Simulation summary

Pa<sub>2</sub>O<sub>5</sub> (R-3m, #166)
functional: DFT-HSE06
unit cell volume (hexagonal axes): 281.2 Å³
number of formula units Z: 3

Zr<sub>3</sub>S<sub>2</sub>Se<sub>3</sub>Te (Cm, #8)
functional: rVV10
unit cell volume (18 atoms): 473.8 Å³